DFT results

Ta₀.₅₉Mg₀.₃Hf₀.₁₁O₂ glass; r²SCAN (remark: a learned potential made the glass); dielectric constant κ (static) 17.245
orthorhombic BaCr₁₀O₁₅ in Cmce; r2SCAN+U; nearest-neighbour bond length d(Cr–O) 1.93 angstrom; nearest-neighbour bond length d(Ba–O) 2.73 angstrom